## Rb2WS4 (space group Pnma), (001)-oriented surface, terminated by Rb over 2 S, from the bulk band edges
r2SCAN+rVV10 results
surface ionization potential: 5.2 eV

## I4/mmm Ba4Sb2O(001) on R-3m NaInSe2(10-14)
r2SCAN+rVV10 results
separation work: 0.492 J/m²
shortest interfacial contact distance: 2.91 Å
interface dipole: -0.510 eV

## Na3PuSb2Se6 (space group C2/m)
r2SCAN+rVV10 results
effective electron mass at 10° to the c direction: 28 m0
electron effective mass m_e* along the b direction: 37 m0

## Sr12Ag6Al (space group Im-3)
DFT (r2SCAN) results
color coordinate L*: 81
CIELAB red-green coordinate a*: 1
colour coordinate b*: 2
chroma C*: 2

## CoScTe (space group F-43m)
DFT (r2SCAN) results
ΔH_f: -0.8 eV per atom

## Ca2Ag3Al5 (space group Ibam)
DFT (r2SCAN) results
width of the photon-energy range with hyperbolic dispersion: 0.00 eV
average interband dielectric loss factor ε″ over the 800–2500 nm band: 32

## Tl2MnFeCl6 (space group C2/m)
hybrid DFT (HSE06) results
magnitude of the largest Mn magnetic moment within atomic spheres: 4.44 μB
magnitude of the largest Fe magnetic moment within atomic spheres: 3.56 μB

## RbNi2S3 (space group R-3m)
DFT (r2SCAN) results
E_above_hull: 13 meV per atom
crystal binding energy relative to isolated atoms: 3.91 eV per atom
density: 3.88 g cm⁻³